First-principles data

Within r2SCAN meta-GGA, the magnesium zinc titanium oxide MgZnTi₂O₆ (space group R3, No. 146) is found to have a unit cell volume (hexagonal axes) of 306.6 Å³ and a number of formula units Z of 3.
Within r2SCAN meta-GGA, Co3Ni2Ag3 (space group Cmmm) is found to have a unit cell volume (Z = 2) of 215.0 Å³ and a volume per atom of 13.44 Å³.
Within r2SCAN meta-GGA, the hafnium nickel silicide HfNiSi₃ (space group Cmmm, No. 65) is found to have a unit cell volume (20 atoms) of 293.8 Å³.
AlIn3Sb4 (space group P-43m) was studied in DFT (PBEsol), where its unit cell volume equals 264.9 Å³ and its number of formula units Z equals 1.
Within r2SCAN meta-GGA, the magnesium cadmium telluride Mg₃CdTe₄ (space group P4̄3m, No. 215) is found to have a unit cell volume of 272.8 Å³, a number of formula units Z of 1 and a volume per atom of 34.10 Å³.
the magnesium iron molybdenum oxide MgFeMo₂O₈ (space group C2/m, No. 12) was studied in r2SCAN+U, where its unit cell volume (48 atoms) equals 611.5 Å³.
Within SevenNet-l3i5 (machine-learned potential), ordered TiCoCuGa₀.₅Al₀.₅ (space group P4̄m2, No. 115) (remark: doubtful: it relaxed to a cell whose proportions differ from the given one's by over 8%) is found to have a unit cell volume (8 atoms) of 102.9 Å³.
Within r2SCAN meta-GGA, the lanthanum osmium carbide LaOs₂C₂ (space group Fddd, No. 70) is found to have a unit cell volume (40 atoms) of 576.4 Å³ and a volume per atom of 14.41 Å³.
TlTcS₂O₈ (space group R3̄, No. 148) was studied in r2SCAN meta-GGA, where its unit cell volume (hexagonal axes) equals 508.3 Å³ and its number of formula units Z equals 3.
Within r2SCAN meta-GGA, Sn₄Po₃Te (space group Pm3̄m, No. 221) is found to have a unit cell volume of 272.2 Å³, a number of formula units Z of 1 and a volume per atom of 34.02 Å³.
intermetallic Ir₄PtCu (space group Amm2, No. 38) was studied in PET-OMat-S (machine-learned potential), where its unit cell volume equals 172.8 Å³ and its number of atoms in the cell equals 12.
SiC3 (space group Imm2) was studied in DFT (PBEsol), where its unit cell volume equals 128.8 Å³ and its number of formula units Z equals 4.
TiRuC (space group P-62m) was studied in PET-MAD-S 1.6 (machine-learned potential), where its unit cell volume (9 atoms) equals 99.29 Å³.
the sodium magnesium arsenide NaMgAs (space group P4/nmm, No. 129) was studied in HSE06 hybrid DFT, where its unit cell volume equals 137.8 Å³ and its number of atoms in the cell equals 6.
ordered Sn₀.₅Si₀.₅O₂ (space group Cc, No. 9) was studied in r2SCAN meta-GGA, where its unit cell volume equals 247.2 Å³, its number of atoms in the cell equals 24 and its volume per atom equals 10.30 Å³.
Within HSE06 hybrid DFT, the hafnium tin oxide HfSnO₄ (space group P2/c, No. 13) is found to have a unit cell volume of 144.7 Å³, a number of formula units Z of 2 and a volume per atom of 12.06 Å³.
La6FeCoSn2 (space group I4mm) was studied in DFT (PBEsol), where its unit cell volume equals 558.3 Å³ and its number of formula units Z equals 2.
Within EAM (force field), Ni2Cu3Ag3Al2 (space group Pm) is found to have a unit cell volume (10 atoms) of 145.1 Å³ and a volume per atom of 14.51 Å³.
Within r2SCAN meta-GGA, Zn₃Cu₃Te₂O₁₂ (space group I2₁3, No. 199) is found to have a unit cell volume of 882.4 Å³, a number of formula units Z of 4 and a volume per atom of 11.03 Å³.
the zinc nickel vanadium oxide ZnNi₂V₂O₈ (space group Cmce, No. 64) was studied in MACE-MPA-0 (machine-learned potential), where its unit cell volume equals 593.7 Å³, its number of atoms in the cell equals 52 and its volume per atom equals 11.42 Å³.
Li₆AsP (space group P6̄m2, No. 187) was studied in WC, where its unit cell volume equals 124.9 Å³, its number of formula units Z equals 1 and its volume per atom equals 15.62 Å³.
Within MACE-MPA-0 (machine-learned potential), sodium bismuth sulfide (space group Fdd2, No. 43) is found to have a unit cell volume of 785.3 Å³ and a number of atoms in the cell of 32.
Sc₂Te₂Se (space group Imm2, No. 44) was studied in r2SCAN+rVV10, where its unit cell volume (10 atoms) equals 281.7 Å³.
the lanthanum calcium tin oxide La₂CaSnO₆ (space group R3̄, No. 148) was studied in DFT-LDA, where its unit cell volume (hexagonal axes) equals 417.0 Å³ and its number of atoms in the cell equals 30.
the iron nickel arsenide FeNiAs₄ (space group P2/m, No. 10) was studied in r2SCAN meta-GGA, where its unit cell volume (Z = 1) equals 94.38 Å³ and its volume per atom equals 15.73 Å³.
Within rVV10, C₂₂H₁₂Te₄ (space group P1̄, No. 2) is found to have a unit cell volume of 971.1 Å³ and a number of atoms in the cell of 76.
Within MACE-MPA-0 (machine-learned potential), Cs2ThCl5I (space group I4mm) is found to have a unit cell volume (Z = 2) of 757.2 Å³ and a volume per atom of 42.07 Å³.
Within DFT (PBE), the zinc cadmium tin oxide ZnCdSn₄O₆ (space group Cm, No. 8) is found to have a unit cell volume of 429.7 Å³ and a number of formula units Z of 2.
the silver tantalum selenide AgTaSe₃ (space group Cmcm, No. 63) was studied in r2SCAN meta-GGA, where its unit cell volume equals 427.4 Å³, its number of atoms in the cell equals 20 and its volume per atom equals 21.37 Å³.
Within HSE06 hybrid DFT, C-type gadolinium oxide is found to have a unit cell volume (80 atoms) of 1261 Å³ and a volume per atom of 15.76 Å³.
Within GFN1-xTB (tight binding), ordered In₀.₇₅Ga₀.₂₅N (space group R3̄m, No. 166) is found to have a unit cell volume (hexagonal axes) of 322.1 Å³, a number of atoms in the cell of 24 and a volume per atom of 13.42 Å³.
Within PET-MAD-S 1.6+D3(BJ) (machine-learned potential), the indium gallium aluminum telluride InGaAlTe₃ (space group Cm, No. 8) is found to have a unit cell volume of 775.4 Å³, a number of atoms in the cell of 24 and a volume per atom of 32.31 Å³.